{"compound": "Al₁₂Mg₁₆Mn", "space_group": "R3m", "method": "DFT-r2SCAN", "unit cell volume (hexagonal axes, Z = 3) [Å³]": 1694}
{"compound": "CaMg₂Sb₂", "space_group": "P3̄m1", "method": "PET-OMAD-S+D3(BJ) (machine-learned potential)", "unit cell volume (5 atoms) [Å³]": 131.6}
{"compound": "AsFe₄Ge₃", "space_group": "Pm", "method": "DFT-r2SCAN", "unit cell volume (Z = 1) [Å³]": 110.2, "volume per atom [Å³]": 13.77}
{"compound": "AuBiCuSn", "space_group": "P3m1", "method": "DFT-PBEsol", "unit cell volume [Å³]": 86.92, "number of atoms in the cell": 4}
{"compound": "IrLi₂", "space_group": "P6/mmm", "method": "DFT-PBEsol", "unit cell volume (Z = 1) [Å³]": 39.00}
{"compound": "N₂ScTi", "space_group": "R3̄m", "method": "DFT-r2SCAN", "unit cell volume (hexagonal axes, Z = 3) [Å³]": 123.5, "volume per atom [Å³]": 10.29}
{"compound": "Li2Ti3Pd2AuAl3", "space_group": "Imm2", "method": "B3LYP", "unit cell volume (Z = 2) [Å³]": 347.6}
{"compound": "C₄ScZr₃", "space_group": "Pm3̄m", "method": "DFT-r2SCAN", "unit cell volume (Z = 1) [Å³]": 103.8}
{"compound": "TlCdO2Cl", "space_group": "C2/m", "method": "DFT-HSE06", "unit cell volume [Å³]": 362.6, "number of formula units Z": 4, "volume per atom [Å³]": 18.13}
{"compound": "FeScRuO5", "space_group": "C2/m", "method": "r2SCAN+U", "unit cell volume [Å³]": 1099, "number of formula units Z": 12}
{"compound": "Al₃As₄In₃N₂", "space_group": "P3m1", "method": "DFT-PBEsol", "unit cell volume (12 atoms) [Å³]": 250.2}
{"compound": "AuIn₂Ni₃", "space_group": "P6/mmm", "method": "MACE-MPA-0 (machine-learned potential)", "unit cell volume (6 atoms) [Å³]": 103.3}
{"compound": "La₂OSn", "space_group": "P4/nmm", "method": "DFT-HSE06", "unit cell volume [Å³]": 244.2, "number of formula units Z": 2, "volume per atom [Å³]": 30.52}
{"compound": "RhSi₂Tc₂", "space_group": "I4/mmm", "method": "DFT-PBEsol", "unit cell volume (Z = 2) [Å³]": 129.1}
{"compound": "AgBr₂Cu", "space_group": "R3m", "method": "DFT-PBEsol", "unit cell volume (hexagonal axes, 12 atoms) [Å³]": 301.6}
{"compound": "CTaW", "space_group": "R3m", "method": "SevenNet-l3i5 (machine-learned potential)", "unit cell volume (hexagonal axes, Z = 3) [Å³]": 121.7}
{"compound": "Ba₂O₆SnTi", "space_group": "Amm2", "method": "DFT-PBEsol", "unit cell volume (20 atoms) [Å³]": 271.4}
{"compound": "MgPtSi", "space_group": "Pnma", "method": "DFT-r2SCAN", "unit cell volume (12 atoms) [Å³]": 192.0}
{"compound": "COZr₆", "space_group": "P312", "method": "DFT-PBEsol", "unit cell volume [Å³]": 144.1, "number of atoms in the cell": 8}
{"compound": "BaGeLi₂S₄", "space_group": "I4̄2m", "method": "DFT-PBEsol", "unit cell volume [Å³]": 349.3, "number of formula units Z": 2, "volume per atom [Å³]": 21.83}
{"compound": "MnO₂₄P₆Sb₃", "space_group": "P1", "method": "r2SCAN+U", "unit cell volume (34 atoms) [Å³]": 443.0, "volume per atom [Å³]": 13.03}
{"compound": "Hg₃Li₈Na₄Pb", "space_group": "Pm3̄m", "method": "DFT-r2SCAN", "unit cell volume [Å³]": 325.7, "number of atoms in the cell": 16, "volume per atom [Å³]": 20.35}
{"compound": "CdLaOSb", "space_group": "P4/nmm", "method": "DFT-r2SCAN", "unit cell volume [Å³]": 185.2, "number of atoms in the cell": 8}
{"compound": "Ba₃Br₂F₄", "space_group": "I4/mmm", "method": "PBE0", "unit cell volume (18 atoms) [Å³]": 426.2}
{"compound": "Ca3Cu3Ga6SnSi2", "space_group": "C2", "method": "PET-OMAD-S (machine-learned potential)", "unit cell volume (Z = 2) [Å³]": 549.7, "volume per atom [Å³]": 18.32}
{"compound": "AuV", "space_group": "P4/mmm", "method": "DFT-r2SCAN", "unit cell volume [Å³]": 30.43, "number of formula units Z": 1}
{"compound": "ordered Zn₀.₅Hg₀.₅Te", "space_group": "P4̄m2", "method": "Stillinger-Weber (force field)", "unit cell volume (4 atoms) [Å³]": 123.7}
{"compound": "In₂SnTe₄Zn", "space_group": "P3m1", "method": "r2SCAN+rVV10", "unit cell volume [Å³]": 266.2, "number of atoms in the cell": 8, "volume per atom [Å³]": 33.28}
{"compound": "CoGeHfMn", "space_group": "F4̄3m", "method": "PET-OMat-S (machine-learned potential)", "unit cell volume (Z = 4) [Å³]": 216.1}
{"compound": "Co₂W", "space_group": "I4/mmm", "method": "DFT-PBEsol", "unit cell volume (Z = 2) [Å³]": 72.12}
{"compound": "Ba₂SSeTe₂", "space_group": "P1", "method": "DFT-PBEsol", "unit cell volume [Å³]": 210.5, "number of formula units Z": 1}
{"compound": "Cu₂RuTa", "space_group": "Pmmn", "method": "DFT-r2SCAN", "unit cell volume [Å³]": 109.1, "number of formula units Z": 2, "volume per atom [Å³]": 13.64}